crystal & symmetry & functional & result \\
\hline
rhombohedral Pt2AgSi4 & R-3m, no. 166 & r²SCAN & unscreened free-carrier plasma energy ħω_p 5.33 eV; lowest of the three principal unscreened plasma energies 3.09 eV; ħω of the lowest plasmon 18.17 eV; −ε′/ε″ (633 nm) 0.28; αs (opaque sample) 42 %; daylight transmittance of a 10 nm film 35 % \\
monoclinic Ag2SiS3 & P2_1/c, no. 14 & r²SCAN & electron eff. mass (9° off the (100) normal) 0.26 m_0; electron effective mass along [010] 0.28 m_0; effective mass of electrons at an angle of 9° to the crystallographic c axis 0.31 m_0 \\